First-principles data

Crystal  Symmetry  Theory  Result
SrMg2Au2Ga2  R-3m  r2SCAN  unit cell volume (hexagonal axes) 459.5 Å³; number of atoms in the cell 21
rhombohedral ordered SiTe0.875Se0.125  R3m  r2SCAN+rVV10  volume of the unit cell (hexagonal axes) 1174 Å³; number of atoms in the cell 48
monoclinic K3 Na2 O6 Te1  C2/m  r2SCAN  unit-cell volume (Z = 2) 357.8 Å³
Pb2Cd2ZnSe5  Cm  PBEsol  cell volume V 594.0 Å³; number of atoms in the cell 20
hexagonal Cs2 Pd1  P63/mmc  r2SCAN  conventional cell volume 247.7 Å³; number of atoms in the cell 6
Rh2PdPtO4  P2/m  r2SCAN  volume of the conventional unit cell (Z = 1) 96.02 Å³
cubic Cd1 Pd1  Pm-3m  HSE06  volume of the conventional unit cell 34.35 Å³; number of atoms in the cell 2
CsCl-type AuMg  -  PBEsol  unit cell volume 34.52 Å³; number of formula units Z 1
θ-tantalum nitride  -  RPBE  conventional cell volume (2 atoms) 22.16 Å³
Co3Ni  Pm-3m  r2SCAN  cell volume 42.79 Å³; number of atoms in the cell 4; volume per atom 10.70 Å³
hexagonal Ga2 N2 Ta3  P-6m2  r2SCAN  cell volume V 94.99 Å³; number of formula units Z 1
monoclinic ordered W0.5Mo0.5S0.5Te1.5  P21/m  rev-vdW-DF2  unit cell volume (12 atoms) 285.1 Å³